First-principles data

When monoclinic La2Pt4Ge3P in No. 6 is calculated with r2SCAN, the field gradient Vzz (P) is 1.40 ×10²¹ V/m² and the field gradient's asymmetry (P) is 0.03. When Si7C in P-4m2 is calculated with r2SCAN, the lattice constant a is 3.649 Å, the lattice constant c is 10.43 Å, the density is 2.495 g/cm³, the mean distance to the nearest neighbour is 2.217 Å, the shortest distance from Si to its first shell of neighbours is 2.076 Å and the longest distance from Si to its first shell of neighbours is 2.307 Å. We ran MS-PBEl on orthorhombic AgGaSTe in No. 24 and found that its volume is 26.3 Å³ per atom. When orthorhombic Ba2Mg6Si2Ge in No. 46 is calculated with r2SCAN, the volume is 26.0 Å³ per atom.